La1 N4 Rb2 Re1 in I-4, No. 82; r2SCAN shifted to the HSE06 gap; refractive index at 589 nm (across c): 2.42; refractive index at 589 nm (along c): 2.35
Rb3NaCe2Te6 in C2/m; r2SCAN shifted to the HSE06 gap + spin-orbit coupling; refractive index at 589 nm (along b): 2.56; refractive index at 589 nm (along a): 2.59; refractive index at 589 nm (perpendicular to the ab plane): 2.61
Cs1 O4 Ru1 Tl1 in I-4, No. 82; r2SCAN+rVV10 shifted to the HSE06 gap; refractive index at 589 nm (across c): 2.10; refractive index at 589 nm (along c): 2.09
Ge1 Pb2 S4 in P2_1/c, No. 14; r2SCAN shifted to the HSE06 gap + spin-orbit coupling; refractive index at 589 nm (along b): 3.01; refractive index at 589 nm (at 9° from a): 3.08; refractive index at 589 nm (nearly perpendicular to the ab plane): 3.25
K3 Rb1 Sn2 Zn2 in Pm, No. 6; r2SCAN shifted to the HSE06 gap; refractive index at 589 nm (at 36° from c): 3.55; refractive index at 589 nm (along b): 4.52; refractive index at 589 nm (at 53° from a): 5.07
Ni2 O6 Te1 Zn1 in Pnnm, No. 58; r2SCAN+U shifted to the HSE06 gap; refractive index at 589 nm (along a): 2.04; refractive index at 589 nm (along b): 2.08; refractive index at 589 nm (along c): 2.03
KBiCdBr6 in P-31c; r2SCAN shifted to the HSE06 gap + spin-orbit coupling; refractive index at 589 nm (across c): 2.16; refractive index at 589 nm (along c): 2.11
SrLa2HfO6 in R3; r2SCAN shifted to the HSE06 gap; refractive index at 589 nm (across c): 2.01; refractive index at 589 nm (along c): 1.97
NaHg2InS4 in I-42m; r2SCAN+rVV10 shifted to the HSE06 gap; refractive index at 589 nm (across c): 2.74; refractive index at 589 nm (along c): 2.61
K3HoSi3O9 in Pmn21; r2SCAN shifted to the HSE06 gap; refractive index at 589 nm (along a): 1.57; refractive index at 589 nm (along b): 1.58; refractive index at 589 nm (along c): 1.57
C19H15ClN2O in P-1, No. 2; r2SCAN+rVV10 shifted to the HSE06 gap; refractive index at 589 nm (at 34° from b): 1.64; refractive index at 589 nm (at 56° from b): 1.90; refractive index at 589 nm (at 43° from c): 2.49
Ba2 N2 O11 Ti6 in C2/m, No. 12; r2SCAN shifted to the HSE06 gap; refractive index at 589 nm (nearly perpendicular to the bc plane): 2.32; refractive index at 589 nm (along b): 2.49; refractive index at 589 nm (at 6° from c): 2.56
Cl5 Co1 Gd4 in C2/m, No. 12; r2SCAN+rVV10 shifted to the HSE06 gap; refractive index at 589 nm (at 16° from b): 2.38; refractive index at 589 nm (nearly perpendicular to the bc plane): 2.73; refractive index at 589 nm (at 16° from c): 2.85
Cs4 Hg1 Sb2 in R-3m, No. 166; r2SCAN+rVV10 shifted to the HSE06 gap; refractive index at 589 nm (across c): 2.59; refractive index at 589 nm (along c): 4.16
Au1 Br4 Fe1 in P-42c, No. 112; r2SCAN+U+rVV10 shifted to the HSE06 gap; refractive index at 589 nm (across c): 2.89; refractive index at 589 nm (along c): 3.28
Cd1 Cr1 O3 in P-1, No. 2; r2SCAN+U shifted to the HSE06 gap; refractive index at 589 nm (at 62° from b): 2.54; refractive index at 589 nm (at 41° from b): 2.80; refractive index at 589 nm (at 10° from a): 3.40
Ba1 Mn1 O6 U1 in P312, No. 149; r2SCAN+U shifted to the HSE06 gap; refractive index at 589 nm (across c): 2.22; refractive index at 589 nm (along c): 2.01
Rb2CdH4 in Pnma; r2SCAN shifted to the HSE06 gap; refractive index at 589 nm (along a): 1.77; refractive index at 589 nm (along b): 1.77; refractive index at 589 nm (along c): 1.76
La2CuAlSe5 in Cmc21; r2SCAN shifted to the HSE06 gap; refractive index at 589 nm (along a): 3.20; refractive index at 589 nm (along b): 3.17; refractive index at 589 nm (along c): 3.38
potassium triselenide (K2Se3) in Cmc2_1, No. 36; r2SCAN+rVV10 shifted to the HSE06 gap; refractive index at 589 nm (along a): 3.45; refractive index at 589 nm (along b): 2.16; refractive index at 589 nm (along c): 2.51
hydrogen chloride phase III; r2SCAN+rVV10 shifted to the HSE06 gap; refractive index at 589 nm (along a): 1.51; refractive index at 589 nm (along b): 1.64; refractive index at 589 nm (along c): 1.66
Ge1 I4 Mn1 in C2/m, No. 12; r2SCAN+U+rVV10 shifted to the HSE06 gap; refractive index at 589 nm (nearly perpendicular to the bc plane): 2.58; refractive index at 589 nm (at 6° from c): 2.74; refractive index at 589 nm (along b): 2.74
C6H6CdN10O2S in P-1; r2SCAN+rVV10 shifted to the HSE06 gap; refractive index at 589 nm (at 21° from a): 1.60; refractive index at 589 nm (at 22° from c): 1.85; refractive index at 589 nm (at 38° from b): 1.93
strontium fluoride (SrF2) in P-62m, No. 189; r2SCAN shifted to the HSE06 gap; refractive index at 589 nm (across c): 1.52; refractive index at 589 nm (along c): 1.51; vs measured: SrF2 (Fm-3m): refractive index 1.438 (at 538 nm), refractive index 1.459 (at 300 nm)